DFT results

We ran HSE06 on HgMnI2 (No. 12) and found that its net magnetic moment is 0.00 μB/formula unit.

When NiF3 (C2/c) is calculated with r2SCAN+U, the magnetic moment per formula unit is 1.0 μB.

When Al4Rh3Fe (No. 123) is calculated with r²SCAN, the total magnetization per formula unit is 0.52 Bohr magnetons.

When ZnCo8Fe4Ge3 (No. 166) is calculated with PBE (remark: another spin order may be lower), the total magnetic moment is 21.68 μB per formula unit.

We ran SOGGA11 on PtPd2Co (No. 160) (remark: another spin order may be lower) and found that its net magnetisation is 2.87 μB per formula unit.

When Zr3Ag4Zn2 (Cccm) is calculated with r²SCAN, the total magnetic moment per formula unit is 0.00 μB.

When Be15Ni8Nb6 (No. 225) is calculated with r²SCAN, the magnetic moment is 0.00 μB/formula unit.

When SnCa3Se4 (No. 123) is calculated with r²SCAN, the total magnetization per formula unit is 0.00 Bohr magnetons.

We ran HSE06+D3 on ZnIn2SnAs4 (I-42m) and found that its magnetic moment is 0.00 μB per formula unit.

When AmLiCs2Br6 (No. 225) is calculated with r2SCAN+rVV10, the net moment is 6.0 μB/formula unit.

We ran r²SCAN on NaMnF4 (P2/c) (remark: the magnetic order is undecided) and found that its net magnetic moment is 4.00 μB/formula unit.

When Li3SbSe4 (No. 215) is calculated with HSE06, the magnetic moment per formula unit is 0.00 μB.

We ran r²SCAN on ZnLi4PF3 (No. 63) and found that its net magnetisation is 0.00 μB per formula unit.

We ran r²SCAN on PtNdGe (No. 109) (remark: 4f moments left out) and found that its total spin moment is 0.00 μB/formula unit.

We ran r²SCAN on CoCdRbF6 (No. 74) and found that its net moment is 0.00 μB/formula unit.

When BaSi2 (No. 166) is calculated with r2SCAN+rVV10, the net magnetic moment is 0.00 μB per formula unit.